rVV10 gives W2Nb2Te5Se3 in Pm a unit cell volume of 306.1 Å³ and a number of formula units Z of 1.
r²SCAN+rVV10 predicts that NpTe3 in Cmcm, No. 63 has a conventional cell volume of 493.6 Å³ and a number of atoms in the cell of 16.